Calculated properties

compound & space group & system & theory & remark & result \\
\hline
Al$_3$Ga$_2$Ba$_3$ & P6$_3$/mmc & - & DFT (LDA) & - & electronic density of states near the Fermi level (within about 0.4 eV) 0.493 states/eV per atom \\
AcCsGeO$_4$ & P2$_1$/m & - & r2SCAN shifted to the HSE06 gap & - & optical absorption edge at 1 μm⁻¹ (direct transitions only) 5.44 eV; theoretical absorption threshold measured from the band-gap energy 0.17 eV; optical absorption edge at 10 μm⁻¹ (direct transitions only) 6.34 eV; linear absorption coefficient (direct transitions, 589 nm) 0.00 per μm; limiting efficiency of a 0.5-micrometre-thick solar cell based on the direct absorption spectrum 0.0 % \\
Ba2GeO4 & P21/c & - & DFT-r2SCAN & - & Ba-projected mean phonon frequency 99 1/cm; Ge-projected mean phonon frequency 298 1/cm; O-projected mean phonon frequency 379 1/cm \\
Ca$_2$LaCBi & P4/mmm & - & DFT-HSE06 & - & theoretical E$_g$ (with SOC) 0.00 eV \\
BeMg$_{19}$Se$_{20}$ & P3m1 & - & r2SCAN+rVV10 & - & net magnetization 0.00 μB/atom \\
ZrS$_2$Br$_{12}$ & R$\bar{3}$m & - & r2SCAN+rVV10 & - & conduction-band effective mass 0.41 m₀ \\
CrSrCsF$_6$ & Imma & - & DFT-HSE06 & - & theoretical bandgap energy 5.25 eV \\
Al$_9$FeLa & P6$_3$/mmc & - & DFT-r2SCAN & - & product of resistivity and electron mean free path along the least favourable axis 19.8 ×10⁻¹⁶ Ω m² \\
Ni2HfSn & P63/mmc & - & DFT-r2SCAN & - & product of resistivity and electron mean free path along the least favourable axis 19.5 ×10⁻¹⁶ Ω m² \\
Sc$_4$Pb$_3$O$_9$ & R$\bar{3}$ & fixed Ba$_3$Sc$_4$O$_9$ cell & DFT-PBEsol & - & min. optical phonon freq. at Γ (imag. as negative) -127.5 1/cm \\
GaAs/Zn0.8125Mg0.1875S0.1875Se0.8125 on GaAs(110) & - & - & HSE06 + spin-orbit coupling & this method failed a lab check: barrier for electrons & conduction band offset (second layer relative to the first layer) 0.0971 eV \\
OsAc$_2$O$_6$ & P2$_1$/c & 189Os Mössbauer spectrum & DFT-r2SCAN & - & Os isomer shift relative to a ¹⁸⁹Ir source -1.02 mm/s \\
GdNi2B2C & I4/mmm & - & DFT-r2SCAN & metallic, and in good metals electrons carry most of the heat & electronic thermal conductivity at 300 K from the Wiedemann–Franz law (PBEsol) 32 W m⁻¹ K⁻¹; K/G 2.39; longitudinal elastic wave velocity (v$_l$) 6.15 km s⁻¹; v$_t$ 3.19 km s⁻¹; v$_m$ 3.57 km s⁻¹; θ$_{Debye}$ 479 K; κ$_{min}$ 1.4 W m⁻¹ K⁻¹ \\
cobalt rhodite & Fd$\bar{3}$m & Co/Rh site exchange, charge: 0 & r2SCAN+U & - & formation energy of a close antisite pair 1.75 eV \\
orthorhombic neodymium manganite & - & - & r2SCAN+U & - & vib. free energy (50 K) 60 meV atom⁻¹; vib. free energy (100 K) 58 meV atom⁻¹; vib. free energy (200 K) 49 meV atom⁻¹; vib. free energy (298 K) 32 meV atom⁻¹; vib. free energy (600 K) -58 meV atom⁻¹; vib. free energy (1000 K) -233 meV atom⁻¹ \\
Pt$_3$RhB$_4$ & C222 & - & PET-OMat-S (machine-learned potential) & doubtful: the cell and its end members may not have kept one structure & energy relative to the composition-weighted average of PtB and RhB in their I4/mmm forms -21.91 meV atom⁻¹ \\
ZnInGaSnN4 & Pm & - & DFT-r2SCAN & - & ω$_{max}$(Γ) of the simulation cell 672.1 1/cm; energy relative to the composition-weighted average of ZnGa$_2$SnN$_4$ and ZnIn$_2$SnN$_4$ in their Pmm2 forms 6.331 meV atom⁻¹ \\
9R-barium germanate & R$\bar{3}$m & - & DFT-r2SCAN & - & maximum directional lattice thermal conductivity at 300 K from the Boltzmann transport equation with r2SCAN 5.20 W m⁻¹ K⁻¹ \\
CuC4N10H10Cl2 & P-1 & - & r2SCAN + spin-orbit coupling & - & Cu orbital magnetic moment (spin quantization axis along [1 −0.45 0.70]) 0.015 Bohr magnetons; Cu orbital magnetic moment (spin quantization axis along [−0.02 1 0.50]) 0.028 Bohr magnetons \\
InMnBi$_2$O$_6$ & P1 & - & r2SCAN+U and HSE06 & - & maximum longitudinal piezoelectric stress coefficient 3.58 C/m²; max. longitudinal piezo coefficient d 31.4 pC/N; highest piezoelectric d constant for shear deformation 53.6 pC/N; absolute value of the hydrostatic piezoelectric charge coefficient 28.5 pC/N; largest longitudinal open-circuit electric field per unit uniaxial stress 135 mV m/N; maximum piezoelectric coupling k² for the thickness mode 23.8 % \\
Ni$_4$La$_3$Ge$_4$ & Immm & - & DFT-r2SCAN & - & E$_{form}$ -0.74 eV/atom \\
SrLaAsSe & R3m & La on Sr's site & r2SCAN+rVV10 with HSE06 band edges & - & transition level ε(+/0) measured from the VBM 1.35 eV; transition level ε(+/0) measured down from the CBM 0.02 eV \\
ordered Mg$_{0.5}$Cd$_{0.5}$SiP$_2$ & I$\bar{4}$ & (001) in-plane biaxial strain of -1.2% & HISS & - & min. optical phonon freq. at Γ (imag. as negative) 98.43 1/cm \\
Al$_7$Pd$_4$Ca$_3$ & C2/m & - & DFT-r2SCAN & - & stiffness coefficient c$_{44}$ 56.3 GPa; stiffness coefficient c$_{55}$ 28.8 GPa; stiffness coefficient c$_{66}$ 40.6 GPa; stiffness coefficient c$_{15}$ -12.0 GPa; stiffness coefficient c$_{25}$ 3.2 GPa; stiffness coefficient c$_{35}$ 8.9 GPa \\
ScEr$_3$K$_4$O$_8$ & R$\bar{3}$m & Sc-on-Er antisite defect (Sc$_\text{Er}$), growth conditions most conducive to defect formation & r2SCAN with HSE06 band edges & - & ΔH$_f$ (E$_F$ = E$_{VBM}$ + E$_g$/2) 0.04 eV \\
Hf$_5$Ge$_3$ contact to silicon(111) & - & - & r2SCAN with HSE06 band edges & - & φ$_{Bn}$ 0.423 eV; φ$_{Bp}$ 0.696 eV \\
AuPd$_2$Mn & P4/mmm & - & DFT-r2SCAN & - & average volume of manganese atoms by Bader partitioning 10.9 Å^3; average volume of palladium atoms by Bader partitioning 16.3 Å^3; average volume of gold atoms by Bader partitioning 18.5 Å^3 \\
Zr6Bi2As & P-62m & - & DFT-r2SCAN & - & average volume per atom 22.6 Å³/atom \\
PtPdH$_6$ & R$\bar{3}$ & (10$\bar{1}$0) in-plane biaxial strain of -0.8% & DFT-HSE06 & - & min. optical phonon freq. at Γ (imag. as negative) 145.9 1/cm \\
Cs$_3$GeSe$_3$ & C2/c & - & r2SCAN+rVV10 & - & occupied Se 4p band center relative to the valence band maximum -1.24 eV \\
Sc$_6$P$_2$O & P2$_1$/c & - & DFT-r2SCAN & - & shear modulus G 62.8 GPa; Young's modulus E 154 GPa; Poisson's ratio (μ) 0.23; theoretical density 3.58 g cm⁻³; B 94.1 GPa; universal elastic anisotropy index 0.37 \\
CuPd$_3$Sb & P2$_1$/m & - & DFT-r2SCAN & - & plasma energy 4.30 eV; r.m.s. Fermi speed 6.28 ×10⁵ m/s; resistivity–mean free path product (ρλ) 17.5 ×10⁻¹⁶ Ω m²; smallest principal plasma frequency 3.70 eV; highest plasma frequency ω$_p$ in any direction 5.02 eV; ρ$_{0λ}$ along the best axis 13.2 ×10⁻¹⁶ Ω m² \\